Calculated properties

compound, symmetry, method, energy spacing of the two uppermost valence bands [eV]
monoclinic La2YIn3Te6, C2/m, r2SCAN+rVV10, 1.54
14H-SiC, -, r²SCAN, 0.00
Ca4Bi6O13, Amm2, r²SCAN, 0.24
monoclinic C9H15NO8, P2_1, r2SCAN+rVV10, 0.00
(NH4)2PtBr6, Fm-3m, r2SCAN+rVV10, 0.00
triclinic Ca10Al6Si13N30, P1, r²SCAN, 0.05
cubic HgThF6, Fm-3m, r²SCAN, 0.00
AcHCl2, P21/m, r²SCAN, 0.30
orthorhombic K2Au(IO3)5, Cmc2_1, r²SCAN, 0.00
tetragonal K2RaTa2O7, I4/mmm, r²SCAN, 0.00
monoclinic CuIn2Se3I, Cm, r2SCAN+rVV10, 0.04
KTl2In3Cl6, C2/m, r2SCAN+rVV10, 0.21
orthorhombic Cs2NaLiTe2, Ibam, r2SCAN+rVV10, 0.00
IrF3, Fd-3m, r²SCAN, 0.00
monoclinic Tl3La2TbS6, C2/m, r2SCAN+rVV10, 1.04
triclinic K4Bi2O5, P-1, r²SCAN, 0.01
rhombohedral RbBiTeSe, R3m, r2SCAN+rVV10, 0.18
monoclinic C17H16HgO2S2, P2_1, r2SCAN+rVV10, 0.00
rhombohedral Bi3InTe6, R3m, r2SCAN+rVV10, 0.21
orthorhombic C6H12Cl2GeSe2, Cmc2_1, r2SCAN+rVV10, 0.00
Ba2CdGe2O7, P-421m, r²SCAN, 0.00
tetragonal Rb2TlNpO6, I4/mmm, r²SCAN, 0.00
HgCo2S4, Fd-3m, r²SCAN, 0.00
triclinic C13H15ClN2O4, P-1, r2SCAN+rVV10, 0.38